Calculated properties

crystal & symmetry & theory & real part of the dielectric function at 633 nm & optical dielectric constant (imaginary part, 633 nm) \\
\hline
GaPd$_3$ & P4/mbm & r2SCAN & -4.4 & 20 \\
Ag$_5$Ba$_4$Pd$_2$ & P2/m & r2SCAN & -0.99 & 11 \\
Hf$_3$Ru$_4$Y & R$\bar{3}$m & r2SCAN & 2.2 & 21 \\
ordered Ba$_{0.5}$Ca$_{0.5}$Rh$_2$ & F$\bar{4}$3m & r2SCAN & -14 & 19 \\